DFT results

Fe₃Sn₄ (space group C2/m) was studied in DFT (r2SCAN), where its computed VBM–CBM gap equals 0.00 eV.